According to r²SCAN, Ru-99 Mossbauer data on Ru-Ir compound Ru5Ir3 (Pmm2, orthorhombic) has a site-averaged isomer shift δIS (rel. to Ru metal) of -0.03 mm/s.

At the r²SCAN level, the 99Ru Mössbauer spectrum of Y2Ru5Zn5 (Pmmm) shows a site-averaged isomer shift δIS (rel. to Ru metal) of -0.10 mm/s.

At the r²SCAN level, Ru-99 Mossbauer data on V-Ru-Ga compound V5Ru6Ga (Cmmm, orthorhombic) shows a site-averaged isomer shift δIS (rel. to Ru metal) of -0.05 mm/s.